Calculated properties

* Hf3Sc2In3 (Immm): GGA-PBEsol unit-cell volume 341.3 Å³, number of atoms in the cell 16, volume per atom 21.33 Å³
* Ca2Ni4IrSb3 (P-4m2): r2SCAN meta-GGA unit-cell volume (Z = 1) 184.8 Å³
* W2PtAl3 (R-3m): r2SCAN meta-GGA unit-cell volume (hexagonal axes) 263.1 Å³, number of formula units Z 3, volume per atom 14.62 Å³
* IrCo3GeSi3 (R3, No. 146): GGA-PBE unit-cell volume (hexagonal axes) 287.7 Å³, number of formula units Z 3
* CaZnAl4 (F-43m, No. 216): mBEEF unit-cell volume (24 atoms) 470.6 Å³, volume per atom 19.61 Å³
* TiWSi (P3m1): GGA-PBEsol unit-cell volume (3 atoms) 46.83 Å³
* K2Cu3Zn(PO4)3F (P21/m): r2SCAN meta-GGA unit-cell volume 556.2 Å³, number of atoms in the cell 44
* Na2AgPO4 (I-42m, No. 121): SevenNet-0 (machine-learned potential) unit-cell volume (Z = 2) 228.9 Å³
* La4Li4SiGe3 (C2, No. 5): GGA-PBEsol unit-cell volume 550.5 Å³, number of atoms in the cell 24
* Ga2HfTaN5 (Cm): r2SCAN meta-GGA unit-cell volume (108 atoms) 1341 Å³, volume per atom 12.42 Å³
* antiperovskite Ba3SnO (Pm-3m, No. 221): r2SCAN+rVV10 unit-cell volume 161.0 Å³, number of atoms in the cell 5
* MgInSbTe (Pmn21): r2SCAN+rVV10 unit-cell volume 273.9 Å³, number of atoms in the cell 8
* ZnSb2O6 (P4_2/mnm, No. 136): vdW-DF3-opt2 unit-cell volume 208.4 Å³, number of formula units Z 2
* BaMgBiF (P4/nmm, No. 129): r2SCAN meta-GGA unit-cell volume (Z = 2) 215.5 Å³, volume per atom 26.94 Å³
* CaAgO2 (C2/m, No. 12): r2SCAN meta-GGA unit-cell volume (Z = 4) 213.8 Å³, volume per atom 13.36 Å³
* In3Al2N3P2 (R3m, No. 160): GGA-PBEsol unit-cell volume (hexagonal axes, Z = 3) 508.6 Å³, volume per atom 16.95 Å³